First-principles data

Calculations on MgIn₂O₄ (Fd-3m) (temperature: 300, mass of: In, mass: 96.0) with Boltzmann equation in PET-MAD, on a structure that the potential relaxed and DFT didn't, with In's mass set to 96 yield a relative coherence contribution to the lattice thermal conductivity at 300 K (BTE, machine-learned potential, mass of one element modified) of 2.49 %, a four-phonon scattering fraction for heat-carrying phonons at 300 K (BTE, MLIP, one element's mass changed) of 3.5 %, a Λ50 at 300 K (phonon BTE, MLIP, mass of one element changed) of 175.6 nm, an a-axis lattice thermal conductivity at 300 K (BTE, machine-learned potential, atomic mass of one element modified) of 25.26 W/mK, a κL along b at 300 K (BTE, MLIP, one element's mass modified) of 25.26 W/mK and a κ_lat,c (300 K, BTE, ML potential, mass substitution on one element) of 25.26 W/mK.